Simulation summary

Task: estimate the r²SCAN result for LiTa₆O₆ (space group P4/mmm).
Answer: unit cell volume 152.9 Å³ and number of formula units Z 1

Q: What does PET-OMat-S (machine-learned potential) give for Y₂Sc₂GaN₅ (space group Cm)?
A: The unit cell volume (20 atoms) is 254.7 Å³.

Q: What does MACE-MPA-0 (machine-learned potential) give for Mn₃Co₄Ga (space group P4/mmm)?
A: The unit cell volume is 95.18 Å³ and the number of atoms in the cell is 8.

Task: estimate the r²SCAN+U result for InGaMo₂O₈ (space group P3̄m1).
Answer: unit cell volume 199.8 Å³ and number of formula units Z 1

Q: What does GGA-PBEsol give for B₃PAsSb (space group P3m1)?
A: The unit cell volume (Z = 1) is 85.82 Å³.

Q: What does r²SCAN give for Pt₃Al (space group P4/mbm)?
A: The unit cell volume (Z = 4) is 236.0 Å³.

Q: What does PET-OMat-S (machine-learned potential) give for Ge?
A: The unit cell volume (8 atoms) is 191.9 Å³.

Q: What does r²SCAN give for Ba2SrAu2Al2O5 (space group P1)?
A: The unit cell volume is 464.2 Å³ and the number of formula units Z is 2.

Task: estimate the r²SCAN result for Hf₂V₂GeSi (space group P4mm).
Answer: unit cell volume 96.72 Å³, number of atoms in the cell 6 and volume per atom 16.12 Å³

Q: What does r²SCAN give for Tm₂Co₇B₃ (space group P6/mmm)?
A: The unit cell volume (24 atoms) is 270.2 Å³.

Q: What does GGA-PBEsol give for PdPtGe2 (space group Pmn21)?
A: The unit cell volume (8 atoms) is 128.0 Å³.

Q: What does r²SCAN give for NiCuSb (space group F4̄3m)?
A: The unit cell volume (12 atoms) is 193.0 Å³.

Task: estimate the LDA result for Ga7As2Sb5 (space group R3m).
Answer: unit cell volume (hexagonal axes, 42 atoms) 1101 Å³

Task: estimate the LDA result for Li₄BaSr₃P₄ (space group C2/m).
Answer: unit cell volume 521.5 Å³ and number of formula units Z 2

Task: estimate the GGA-PBEsol result for Si3As3N (space group P63/m).
Answer: unit cell volume (14 atoms) 282.9 Å³

Q: What does r²SCAN give for NaBiS₂ (space group R3̄m)?
A: The unit cell volume (hexagonal axes) is 286.8 Å³ and the number of atoms in the cell is 12.

Q: What does PBE+U give for Ca3MgCrO6 (space group C2/c)?
A: The unit cell volume is 526.7 Å³ and the number of formula units Z is 4.

Task: estimate the PET-OMat-S (machine-learned potential) result for CeNi₂Ge₂ (space group I4/mmm).
Answer: unit cell volume 167.1 Å³ and number of formula units Z 2

Q: What does LAK give for GePb₃ (space group I4̄2d)?
A: The unit cell volume (Z = 4) is 641.8 Å³.

Task: estimate the r²SCAN result for Sc2BC2 (space group I4/mmm).
Answer: unit cell volume (Z = 2) 118.4 Å³

Task: estimate the SevenNet-l3i5+D3(BJ) (machine-learned potential) result for MgZn₅STe₂Se₃ (space group Pm).
Answer: unit cell volume 294.1 Å³ and number of formula units Z 1

Q: What does LDA give for Ba₂ScSnO₆ (space group Fm3̄m)?
A: The unit cell volume is 553.3 Å³ and the number of formula units Z is 4.

Q: What does PET-OMat-S (machine-learned potential) give for IrNiSi₂ (space group Pmn2₁)?
A: The unit cell volume is 108.3 Å³ and the number of atoms in the cell is 8.

Q: What does GGA-PBEsol give for MgCd₂ZnS₄ (space group P3m1)?
A: The unit cell volume is 182.4 Å³ and the number of atoms in the cell is 8.